KBaRhO3 (C2/m); HSE; computed least direct gap 1.97 eV
ZrO(SO4) (Pnma); r²SCAN; density 2.99 g/cm³
Ta8B11 (Imm2); r²SCAN; nearest neighbours (B–B) 1.77 Å; nearest neighbours (Ta–B) 2.36 Å
Ca2RhIrN2 (Pmmm); r²SCAN; unscreened plasma energy of free electrons 5.61 eV; least unscreened plasma energy over polarisations 2.95 eV; lowest plasmon 12.76 eV; plasmonic quality −ε1/ε2 at 633 nm 0.80; sunlight absorbed by an opaque piece 38 %
YMnCoB2 (I-4m2); r²SCAN; mean Bader basin volume (Y) 13.8 Å³; mean Bader basin volume (Mn) 10.6 Å³; mean Bader basin volume (Co) 11.8 Å³; mean Bader basin volume (B) 12.2 Å³
TiW8 (I4/mmm); r²SCAN; formation energy -0.1 eV/atom
amorphous B40Si33Ba27 oxynitride with 6% N; r²SCAN (remark: a learned potential made the glass); static dielectric constant 7.464
Mn3GaN (P4/mmm); GGA-PBEsol (remark: not the ground state); lattice constant a 3.741 Å; lattice constant c 3.732 Å; density 7.903 g/cm³; mean distance to the nearest neighbour 2.023 Å
Cr5CoRh6 (Immm); r²SCAN; states at the Fermi level per eV per atom of its element (Cr 3d) 0.77; states at the Fermi level per eV per atom of its element (Co 3d) 1.07; states at the Fermi level per eV per atom of its element (Rh 4d) 0.64
Ti2Au2InGa3 (Fmmm); DFT-LDA (remark: doubtful: it includes the strain energy of another functional's geometry); formation energy -0.4 eV/atom
Y2Pd2Si3 (Cmcm); r²SCAN; interband ε2 (3 eV) 14; interband ε2 (5 eV) 8.8
Na2CeBr6 (R-3); HSE; computed least direct gap 2.72 eV; computed band gap with spin-orbit coupling 2.46 eV; computed least direct gap with spin-orbit coupling 2.55 eV